Simulation summary

Task: estimate the GGA-PBEsol result for Ti2HfC3 (I4/mmm).
Answer: unit-cell volume 129.2 Å³, number of formula units Z 2 and volume per atom 10.76 Å³

Q: What does GGA-PBEsol give for MgCd5S3Te3 (P3m1)?
A: The unit-cell volume (12 atoms) is 349.3 Å³ and the volume per atom is 29.11 Å³.

Task: estimate the PET-MAD-S 1.6 (machine-learned potential) result for ordered CdS0.5Te0.5 (P3m1).
Answer: unit-cell volume 120.0 Å³ and number of atoms in the cell 4

Q: What does PBE+U give for Y2MnFeO6 (P21/c)?
A: The unit-cell volume (20 atoms) is 231.8 Å³.

Task: estimate the r2SCAN meta-GGA result for TaRh3 (R-3m).
Answer: unit-cell volume (hexagonal axes) 519.5 Å³ and number of formula units Z 9

Q: What does GGA-PBEsol give for Os7Ru2As6 (R3)?
A: The unit-cell volume (hexagonal axes, Z = 3) is 684.4 Å³.

Task: estimate the r2SCAN meta-GGA result for HB3O5 (P21).
Answer: unit-cell volume 122.2 Å³, number of formula units Z 2 and volume per atom 6.790 Å³

Task: estimate the DFT-LDA result for Mg2In (Pmmn).
Answer: unit-cell volume (Z = 2) 134.3 Å³

Task: estimate the optB88-vdW result for ZnIn4SiN6 (Cm).
Answer: unit-cell volume 340.0 Å³ and number of formula units Z 2

Task: estimate the r2SCAN meta-GGA result for europium diselenide (I4/mcm).
Answer: unit-cell volume 313.4 Å³ and number of atoms in the cell 12

Q: What does r2SCAN meta-GGA give for Cs2RbGa9 (I-4m2)?
A: The unit-cell volume is 613.2 Å³ and the number of atoms in the cell is 24.

Task: estimate the GGA-PBE result for PbAsO3 (Fm-3m).
Answer: unit-cell volume (40 atoms) 523.5 Å³ and volume per atom 13.09 Å³